{"formula": "CuAgSr2F8", "sg": "P-1", "xc": "r²SCAN shifted to the HSE06 gap", "refractive index extrapolated to infinite wavelength": 1.53, "electronic contribution to the dielectric constant": 2.36, "n(589 nm)": 1.55, "static electronic birefringence": 0.121, "birefringence value (Δn) at λ = 589 nm": 0.137, "Abbe value": 38}